First-principles data

Task: estimate the r2SCAN+rVV10 result for PbSe (110) (Fm-3m) with a Dy$_{2}$O$_{3}$ (110) (Ia-3) overlayer.
Answer: interfacial work of separation 0.78 J m-2, shortest interatomic distance across the interface 2.26 Å and interface dipole (ID) -1.09 eV

Q: What does r2SCAN+rVV10 give for SnS$_{2}$ (0001) (P-3m1) with a ZrO$_{2}$ (111) (Fm-3m) overlayer?
A: The interfacial work of separation is 0.500 J m-2, the shortest interatomic distance across the interface is 3.12 Å and the interface dipole (ID) is 0.589 eV.

Task: estimate the r2SCAN+rVV10 result for Ag$_{4}$SiO$_{4}$ (101) (P4$_{2}$/n) with a WC (10-11) (P-6m2) overlayer (remark: this method failed a lab check: work of separation).
Answer: interfacial work of separation 3.31 J m-2

Task: estimate the r2SCAN+rVV10 result for Fm-3m Cu(111) on P63/mmc BaAgSb(0001) (remark: this method failed a lab check: work of separation).
Answer: interfacial work of separation 0.821 J m-2